DFT results

Within r2SCAN+rVV10, tetragonal FeF2(110)/SiO2(100) (P41212) is found to have a shortest distance across of 1.64 Å.
tetragonal TaRu(101)/orthorhombic BaSi2O5(100) was studied in r2SCAN+rVV10, where its shortest distance across equals 2.16 Å and its interface dipole equals 4.40 eV.
C2/m CuAl(10-1) on Fm-3m SrO(100) was studied in r2SCAN+rVV10, where its shortest distance across equals 1.85 Å and its interface dipole equals 2.99 eV.
Within r2SCAN+rVV10, tetragonal Nb5Se4(110)/hexagonal Zr2N2S(10-10) is found to have a shortest distance across of 1.97 Å and an interface dipole of -0.38 eV.
rhombohedral Ba3V2O8(01-12)/orthorhombic Bi2SiO5(100) was studied in r2SCAN+rVV10, where its shortest distance across equals 2.20 Å and its interface dipole equals -0.935 eV.
cubic LaH2(111)/cubic PoO2(111) was studied in r2SCAN+rVV10, where its shortest distance across equals 2.48 Å.
Within r2SCAN+rVV10, hexagonal VB2(10-11)/orthorhombic MoO3(100) is found to have a shortest distance across of 1.42 Å and an interface dipole of -1.82 eV.
cubic Co2FeAl(111)/rhombohedral Ge4As2Te7(0001) was studied in r2SCAN+rVV10, where its shortest distance across equals 2.58 Å and its interface dipole equals -0.14 eV.
Within r2SCAN+rVV10, tetragonal TaMoN(001)/tetragonal SrAu2O4(101) is found to have a shortest distance across of 1.81 Å and an interface dipole of -1.35 eV.
Within r2SCAN+rVV10, rhombohedral PdCoO2(01-12)/orthorhombic PbBi2S4(001) is found to have a shortest distance across of 2.23 Å and an interface dipole of 0.276 eV.
orthorhombic V3B4(001)/cubic CaF2(110) was studied in r2SCAN+rVV10, where its shortest distance across equals 2.01 Å and its interface dipole equals 2.76 eV.
Within r2SCAN+rVV10, I4/mmm In(101) on P-3m1 CaCd2P2(0001) is found to have a shortest distance across of 2.86 Å and an interface dipole of 0.0963 eV.
trigonal GeO2(10-11)/tetragonal ZrGeO4(001) was studied in r2SCAN+rVV10, where its shortest distance across equals 1.83 Å.
Within r2SCAN+rVV10, orthorhombic CrB4(001)/orthorhombic YScO3(110) is found to have a shortest distance across of 1.47 Å and an interface dipole of 2.58 eV.
Within r2SCAN+rVV10, cubic BAs(110)/trigonal BiPO4(10-10), lattice match 4 is found to have a shortest distance across of 1.45 Å.
cubic PrN(100)/cubic InP(100) was studied in r2SCAN+rVV10, where its shortest distance across equals 1.72 Å and its interface dipole equals -1.68 eV.
Within r2SCAN+rVV10, P63/mmc AuSn(10-11) on C2/m CuNbO3(110) is found to have a shortest distance across of 2.24 Å.
Within r2SCAN+rVV10, cubic CoSi(110)/cubic InP(110) is found to have a shortest distance across of 2.21 Å and an interface dipole of 0.49 eV.
Within r2SCAN+rVV10, tetragonal Fe2B(101)/triclinic Mg2V2O7(010) is found to have a shortest distance across of 1.95 Å and an interface dipole of -0.871 eV.
Within r2SCAN+rVV10, tetragonal TiAlN2(001) [rock salt (100)]/tetragonal CdSnP2(100) is found to have a shortest distance across of 2.37 Å and an interface dipole of -3.17 eV.
hexagonal La(0001)/orthorhombic SrY2O4(101) was studied in r2SCAN+rVV10, where its shortest distance across equals 2.36 Å and its interface dipole equals 1.11 eV.
Within r2SCAN+rVV10, hexagonal SrAg5(0001)/tetragonal InGaP2(100) [zincblende (110)] is found to have a shortest distance across of 2.65 Å and an interface dipole of -0.90 eV.
cubic CoSi(110)/cubic AlSb(110) was studied in r2SCAN+rVV10, where its shortest distance across equals 2.42 Å and its interface dipole equals 0.677 eV.
cubic NbN(100)/orthorhombic LaOS(111) was studied in r2SCAN+rVV10, where its shortest distance across equals 2.28 Å and its interface dipole equals 1.07 eV.
Within r2SCAN+rVV10, rhombohedral PtCoO2(0001)/cubic Ca3SnO(110) is found to have a shortest distance across of 2.21 Å and an interface dipole of 5.70 eV.
Within r2SCAN+rVV10, I41md NbAs(001) on Fm-3m Ir(100) is found to have a shortest distance across of 2.45 Å.
Within r2SCAN+rVV10, cubic Ag(111)/cubic CoSb3(110), lattice match 2 is found to have a shortest distance across of 2.50 Å.
hexagonal Ru(10-11)/cubic BN(110) was studied in r2SCAN+rVV10, where its shortest distance across equals 2.03 Å and its interface dipole equals -0.229 eV.
Within r2SCAN+rVV10, tetragonal PaAs2(001)/tetragonal LaOCl(001) is found to have a shortest distance across of 2.87 Å and an interface dipole of 0.17 eV.
cubic CoSi(110)/rhombohedral Ag3AsS3(11-20) was studied in r2SCAN+rVV10, where its shortest distance across equals 2.13 Å and its interface dipole equals 0.506 eV.
Within r2SCAN+rVV10, Fm-3m Al(100) on I41/amd ZrSiO4(110) is found to have a shortest distance across of 1.82 Å and an interface dipole of 0.280 eV.
Within r2SCAN+rVV10, tetragonal YSi2(101)/rhombohedral RbHoS2(10-11) is found to have a shortest distance across of 2.64 Å and an interface dipole of 1.17 eV.